Simulation summary

Au3Mg2Y3Zn (Amm2)
functional: r2SCAN
absorption cross section per unit volume of a small sphere in water from 400 to 700 nm: 23 μm²/μm³
absorption cross section per unit volume of a small sphere in water from 700 to 1350 nm: 6.2 μm²/μm³